Calculated properties

r2SCAN with spin–orbit coupling gives holes in titanium triselenide in No. 11 (remark: The undoped crystal's own electrons and holes change the coefficient by 10 μV/K or more up to 10¹⁹ per cm³ at 300 K, up to 10²⁰ at 600 K and up to 10²⁰ at 900 K, and the second set's often at heavier doping and lower temperature too. Those values, of which some even have their sign reversed, hang on the gap, and on giving electrons and holes the same relaxation time. r2SCAN usually makes a gap too narrow. HSE06 gives these bands a gap of 0.46 eV) a highest power factor over relaxation time (300 K) of 6.8 ×10¹⁰ W/(m K² s), a highest power factor over relaxation time (600 K) of 20 ×10¹⁰ W/(m K² s) and a highest power factor over relaxation time (900 K) of 30 ×10¹⁰ W/(m K² s). r2SCAN with spin–orbit coupling predicts that holes in cation-ordered rock-salt trilithium niobate (remark: The holes are so heavy that they may hop rather than move in bands, which the calculation assumes) has a highest power factor over relaxation time (300 K) of 13 ×10¹⁰ W/(m K² s), a highest power factor over relaxation time (600 K) of 16 ×10¹⁰ W/(m K² s) and a highest power factor over relaxation time (900 K) of 17 ×10¹⁰ W/(m K² s).